Computed values

CaPtMoO6 in P312 by r2SCAN+rVV10 -> net moment per formula unit 0.00 μB
Ta3Ir2Be7 in R-3m, #166 by PBE -> net moment per formula unit 0.00 μB
CuAlF5 in Immm, #71 by LDA+U (remark: other calculations of this phase find no net moment) -> net moment per formula unit 1.00 μB
Cs2VF4 in I4/mmm, #139 by r2SCAN+U -> net moment per formula unit 0.00 μB
YPt2 in Fd-3m by r2SCAN+rVV10 -> net moment per formula unit 0.00 μB
SrNi2F6 in P-31m, #162 by HSE06 -> net moment per formula unit 4.00 μB
CoNi7 in Fm-3m, #225 by LDA -> net moment per formula unit 5.61 μB
Al2O3 (alumina) in Cmc2_1, #36 by r²SCAN -> net moment per formula unit 0.00 μB
NiCr3O6 in R-3 by r2SCAN+U -> net moment per formula unit 10.0 μB
LiAgTe in F-43m, #216 by r²SCAN -> net moment per formula unit 0.00 μB
Mg9NiCu8Sn9 in I-4m2, #119 by r²SCAN -> net moment per formula unit 0.00 μB
BaZnTl in P6_3/mmc, #194 by r²SCAN -> net moment per formula unit 0.00 μB
Cu3Si in P63/mmc by r²SCAN -> net moment per formula unit 0.00 μB
HgGeS in Imm2 by r2SCAN+rVV10 -> net moment per formula unit 0.00 μB
CsYZnTe3 in Cmcm, #63 by HSE06+D3 -> net moment per formula unit 0.00 μB
CsZnCrSe3 in P2_1/m, #11 by r2SCAN+rVV10 -> net moment per formula unit 3.0 μB